PBEsol predicts that Ba2AsI [R-3m] has a conventional cell volume (hexagonal axes, Z = 3) of 481.6 Å³.
r2SCAN+U+rVV10 predicts that monoclinic CrCsCl3 [Cc] has a conventional cell volume (Z = 8) of 1066 Å³.
r2SCAN predicts that triclinic Ag4B4TeSSe6 [P1] has a conventional cell volume of 307.1 Å³, a number of formula units Z of 1 and a volume per atom of 19.19 Å³.
r2SCAN predicts that monoclinic Pt2Ni2Zr2HfAs4 [Pm] has a conventional cell volume (Z = 1) of 188.8 Å³.
EAM (force field) gives PtAu [Pm-3m] a conventional cell volume of 34.13 Å³ and a number of atoms in the cell of 2.
PBEsol gives CuGa2AsSe2 [Cmc21] a conventional cell volume (Z = 4) of 532.7 Å³.
MACE-MPA-0 (machine-learned potential) predicts that Ta2MoWIr6Co6 [Imm2] has a conventional cell volume (32 atoms) of 433.6 Å³.
r2SCAN+SOC gives orthorhombic CuMgRbSe2 [Cmme] a conventional cell volume (20 atoms) of 543.9 Å³ and a volume per atom of 27.20 Å³.